r2SCAN meta-GGA predicts that Y2PSe (R-3m) has a resistivity ρ_a at T = 300 K of 16 uOhm cm and a ρ (I ∥ c) at 300 K of 24 uOhm cm.
r2SCAN meta-GGA gives Bi2GaHf6 (P-62m) a resistivity ρ_a at T = 300 K of 130 uOhm cm and a ρ (I ∥ c) at 300 K of 27 uOhm cm.
PBEsol + spin-orbit coupling predicts that Sc5Bi4Te (I4/m) has a resistivity ρ_a at T = 300 K of 26 uOhm cm and a ρ (I ∥ c) at 300 K of 27 uOhm cm.
PBEsol + spin-orbit coupling predicts that MoWV (I4mm) has a resistivity ρ_a at T = 300 K of 3.9 uOhm cm and a ρ (I ∥ c) at 300 K of 5.0 uOhm cm.
PBEsol + spin-orbit coupling predicts that SnZn2Rh3 (P-3m1) has a resistivity ρ_a at T = 300 K of 4.4 uOhm cm and a ρ (I ∥ c) at 300 K of 6.0 uOhm cm.
PBEsol + spin-orbit coupling gives PtSrSb (P-6m2) a resistivity ρ_a at T = 300 K of 20 uOhm cm and a ρ (I ∥ c) at 300 K of 100 uOhm cm.
PBEsol + spin-orbit coupling predicts that LaTe3 (Cmcm) has a resistivity ρ_a at T = 300 K of 19 uOhm cm, a ρ_b(300 K) of 2800 uOhm cm and a ρ (I ∥ c) at 300 K of 20 uOhm cm.
r2SCAN meta-GGA predicts that La3Sn7 (Cmmm) has a resistivity ρ_a at T = 300 K of 62 uOhm cm, a ρ_b(300 K) of 120 uOhm cm and a ρ (I ∥ c) at 300 K of 86 uOhm cm.
PBEsol + spin-orbit coupling gives Zn2Au2Pd (R-3m) a resistivity ρ_a at T = 300 K of 7.3 uOhm cm and a ρ (I ∥ c) at 300 K of 14 uOhm cm.
r2SCAN meta-GGA predicts that InRh2La2 (P4/mbm) has a resistivity ρ_a at T = 300 K of 170 uOhm cm and a ρ (I ∥ c) at 300 K of 93 uOhm cm.
r2SCAN meta-GGA gives TiTe4 (P4/mcc) a resistivity ρ_a at T = 300 K of 90 uOhm cm and a ρ (I ∥ c) at 300 K of 110 uOhm cm.
r2SCAN meta-GGA gives Pt3NaB (P6/mmm) a resistivity ρ_a at T = 300 K of 9.1 uOhm cm and a ρ (I ∥ c) at 300 K of 6.5 uOhm cm.
r2SCAN meta-GGA predicts that YNiC (P42/mmc) has a resistivity ρ_a at T = 300 K of 6.2 uOhm cm and a ρ (I ∥ c) at 300 K of 100 uOhm cm.
r2SCAN meta-GGA gives SnPtSi (R-3m) a resistivity ρ_a at T = 300 K of 14 uOhm cm and a ρ (I ∥ c) at 300 K of 28 uOhm cm.